{"compound": "Fm-3m Rh(100) on P63mc ZnO(11-20)", "method": "r²SCAN+rVV10", "remark": "this method failed a lab check: work of separation", "interfacial work of separation [J/m^2]": 2.00}
{"compound": "Pm-3m SrMg(100) on Fm-3m Pt(100)", "method": "r²SCAN+rVV10", "interfacial work of separation [J/m^2]": 4.28, "closest atomic contact across the interface [Å]": 2.55, "contact potential difference (CPD) [eV]": -2.44}
{"compound": "hexagonal Si3N4(0001) on hexagonal PbI2(0001) [4H polytype]", "method": "r²SCAN+rVV10", "interfacial work of separation [J/m^2]": 0.52, "closest atomic contact across the interface [Å]": 2.83, "interface dipole [eV]": 1.66}
{"compound": "bcc Ta(110) on tetragonal VNi3(112)", "method": "r²SCAN+rVV10", "interfacial work of separation [J/m^2]": 5.32, "closest atomic contact across the interface [Å]": 2.40, "contact potential difference (CPD) [eV]": -0.228}
{"compound": "cubic Ar(100) on tetragonal RbAgO(110)", "method": "r²SCAN+rVV10", "interfacial work of separation [J/m^2]": 0.128, "closest atomic contact across the interface [Å]": 3.43, "interface dipole [eV]": -0.0787}
{"compound": "hexagonal MoS2(0001) on tetragonal BiOF(001)", "method": "r²SCAN+rVV10", "interfacial work of separation [J/m^2]": 0.386, "closest atomic contact across the interface [Å]": 3.10, "interface dipole [eV]": -0.0563}
{"compound": "film of TiAl(101) on V-ended V3Si(001)", "method": "r²SCAN+rVV10", "interfacial work of separation [J/m^2]": 3.79, "work of adhesion (capped at twice the metal surface energy) [J/m^2]": 3.79, "contact angle θ [°]": 32, "equilibrium interfacial distance d_0 [Å]": 1.72}
{"compound": "α-Pt2Si(101) on monoclinic ZnWO4(010)", "method": "r²SCAN+rVV10", "remark": "this method failed a lab check: work of separation", "interfacial work of separation [J/m^2]": 0.716}
{"compound": "cubic InP(110) on hexagonal InN(11-20)", "method": "r²SCAN+rVV10", "interfacial work of separation [J/m^2]": 1.19, "closest atomic contact across the interface [Å]": 1.73, "interface dipole [eV]": 0.44}
{"compound": "monoclinic Gd3BiO3(001) on orthorhombic InVO4(010)", "method": "r²SCAN+rVV10", "interfacial work of separation [J/m^2]": 1.64, "closest atomic contact across the interface [Å]": 2.19}
{"compound": "tetragonal TiAlN2(001) [rock salt (100)] on antifluorite Mg2Si(111)", "method": "r²SCAN+rVV10", "remark": "this method failed a lab check: work of separation", "interfacial work of separation [J/m^2]": 0.944}
{"compound": "orthorhombic CaSO4(001) on cubic GaP(110)", "method": "r²SCAN+rVV10", "interfacial work of separation [J/m^2]": 0.189, "closest atomic contact across the interface [Å]": 2.82, "interface dipole [eV]": -0.0183}
{"compound": "hexagonal WSe2(0001) on orthorhombic BaPdS2(110), lattice match 2", "method": "r²SCAN+rVV10", "interfacial work of separation [J/m^2]": 0.372, "closest atomic contact across the interface [Å]": 3.42, "interface dipole [eV]": 0.485}
{"compound": "film of Mo(110) on tetragonal zirconia-structured ZrO2(101)", "method": "r²SCAN+rVV10", "remark": "this method failed a lab check: a work of adhesion's change between two substrates", "interfacial work of separation [J/m^2]": 1.84, "work of adhesion (capped at twice the metal surface energy) [J/m^2]": 1.84, "contact angle θ [°]": 117}
{"compound": "δ-Ni2Si(100) on orthorhombic Si2CN4(100)", "method": "r²SCAN+rVV10", "remark": "this method failed a lab check: work of separation", "interfacial work of separation [J/m^2]": 1.67}
{"compound": "monoclinic Ni3Sn4(001) on cubic TiN(100)", "method": "r²SCAN+rVV10", "interfacial work of separation [J/m^2]": 1.46, "closest atomic contact across the interface [Å]": 1.97, "contact potential difference (CPD) [eV]": 1.63}